First-principles data

- Ba3GeO5 [I4/mcm], (1 0 0) facet, terminated by Ba over 2 O, from the bulk band edges: HSE06 E_vac − E_VBM 4.1 eV
- Ti2TaMo2 [R-3m], (10-11) facet: r2SCAN specific surface energy 2.8 J/m^2
- Zr3SnN2 [P63/mmc]: r2SCAN ε_2^inter(0.5 eV) 44, ε_2^inter(0.75 eV) 47, ε_2^inter(1 eV) 38, ε_2^inter(1.25 eV) 35, ε_2^inter(1.5 eV) 39, ε_2^inter(2 eV) 27
- Hf3PN6 [Cmc21]: HSE06 calculated band-gap energy 0.0 eV
- La2Zr2O7 [C2/m], Al substituting for Zr (Al_Zr), at the chemical potential limit most favorable to the defect: r²SCAN with HSE06 band edges (remark: further charges may be stable) formation energy ΔE_f with the Fermi level at the center of the bandgap 0.75 eV
- RbMnH3 [P63/mmc]: r2SCAN (remark: With all its spins parallel, the crystal lies 34 meV per spin above this order in r2SCAN, which is far less than in the model. So its spins don't follow the model, and none of these values can be relied on) average spin moment m_s per Mn site including the moments it induces 4.69 μ_B
- VO2Cl [P4/n]: r²SCAN+rVV10 shear modulus 17 GPa, Young's modulus (Y) 44 GPa
- RbK5Br6 [C2/m]: r²SCAN+rVV10 stiffness coefficient c44 14.8 GPa, stiffness coefficient c55 14.8 GPa, stiffness coefficient c66 9.8 GPa, stiffness coefficient c15 -7.1 GPa, stiffness coefficient c25 7.1 GPa, stiffness coefficient c35 0.0 GPa